DFT results

Q: What does r2SCANh give for NaAlS2 [Pna21]?
A: The unit-cell volume (16 atoms) is 365.1 Å³ and the volume per atom is 22.82 Å³.

Q: What does r2SCAN+rVV10 give for KBi2 [Cmcm]?
A: The unit-cell volume is 451.1 Å³ and the number of atoms in the cell is 12.

Q: What does r2SCAN+D3(BJ) give for SnClBr3 [Cc]?
A: The unit-cell volume (Z = 4) is 615.7 Å³.

Q: What does r2SCAN+U+rVV10 give for potassium manganese chloride [P63/mmc]?
A: The unit-cell volume (Z = 2) is 253.4 Å³.

Q: What does PET-OMat-S (machine-learned potential) give for NiTi2 [Fm-3m]?
A: The unit-cell volume is 199.7 Å³ and the number of atoms in the cell is 12.

Task: estimate the hybrid DFT (HSE06) result for Ti8Sn15TeO48 [P1].
Answer: unit-cell volume 833.8 Å³ and number of formula units Z 1

Task: estimate the DFT (PBE) result for LiAg2SbI6 [P4/m].
Answer: unit-cell volume (10 atoms) 384.7 Å³

Task: estimate the DFT (PBEsol) result for KAgSO4 [I-4].
Answer: unit-cell volume (14 atoms) 260.9 Å³

Q: What does MACE-MPA-0 (machine-learned potential) give for pyrochlore Hg2Nb2O7?
A: The unit-cell volume is 1211 Å³, the number of atoms in the cell is 88 and the volume per atom is 13.76 Å³.

Task: estimate the SevenNet-l3i5+D3(BJ) (machine-learned potential) result for In3Ga2N2Sb3 [C2].
Answer: unit-cell volume (20 atoms) 473.9 Å³

Task: estimate the SevenNet-0 (machine-learned potential) result for WCrN2 [P-3m1].
Answer: unit-cell volume 37.56 Å³, number of formula units Z 1 and volume per atom 9.390 Å³

Q: What does DFT (r2SCAN) give for La2RhIr3Ge4 [P-4m2]?
A: The unit-cell volume is 187.0 Å³ and the number of formula units Z is 1.

Q: What does r2SCAN+rVV10 give for Sr2ZnMoO6 [P21/c]?
A: The unit-cell volume is 245.8 Å³, the number of formula units Z is 2 and the volume per atom is 12.29 Å³.

Q: What does EAM (force field) give for CoPtFe6 [P-6m2] (remark: not the ground state)?
A: The unit-cell volume (8 atoms) is 92.93 Å³.

Q: What does SevenNet-l3i5 (machine-learned potential) give for ordered Ga0.5Al0.5P [R3m]?
A: The unit-cell volume (hexagonal axes) is 249.3 Å³ and the number of atoms in the cell is 12.

Q: What does hybrid DFT (HSE06) give for tetracalcium trialuminate [I-43m]?
A: The unit-cell volume (Z = 2) is 680.3 Å³ and the volume per atom is 14.79 Å³.

Q: What does r2SCAN+U+rVV10 give for Mn2WO7 [P3c1]?
A: The unit-cell volume (60 atoms) is 600.6 Å³.

Task: estimate the PET-MAD-S 1.6 (machine-learned potential) result for Hg3Be5S7Se [P3m1].
Answer: unit-cell volume (16 atoms) 298.0 Å³

Task: estimate the r2SCAN+rVV10 result for GePTe [Pnna].
Answer: unit-cell volume (Z = 8) 693.1 Å³

Q: What does r2SCAN+rVV10 give for NbNiSe2 [Pmna]?
A: The unit-cell volume (Z = 4) is 309.8 Å³.

Q: What does SevenNet-0 (machine-learned potential) give for Sr5Sb3O12 [P-1]?
A: The unit-cell volume (20 atoms) is 294.8 Å³ and the volume per atom is 14.74 Å³.

Task: estimate the MEAM (force field) result for iron [I4/mmm].
Answer: unit-cell volume 23.37 Å³ and number of atoms in the cell 2

Task: estimate the DFT (r2SCAN) result for MnNi2 [I41/amd].
Answer: unit-cell volume (Z = 8) 276.2 Å³

Q: What does DFT (r2SCAN) give for Pt3AuZn4 [P4/mmm]?
A: The unit-cell volume (8 atoms) is 116.6 Å³ and the volume per atom is 14.58 Å³.